Simulation summary

crystal & symmetry & method & result \\
\hline
Zr5Sn2C3 & R-3m & r²SCAN & ħω_p 4.37 eV; square root of the mean-square Fermi velocity 6.80 ×10⁵ m/s; resistivity–mean free path product (ρλ) 18.3 ×10⁻¹⁶ Ω m²; minimum plasma energy ħω_p 2.74 eV; largest principal value of ω$_{p}$ 4.99 eV; electrical resistivity times electron mean free path (ρ·λ) for transport along the best axis 14.3 ×10⁻¹⁶ Ω m² \\
BaPd$_{4}$Al$_{8}$ & I4/mmm, tetragonal & r²SCAN & formation energy per atom -0.6 eV atom⁻¹ \\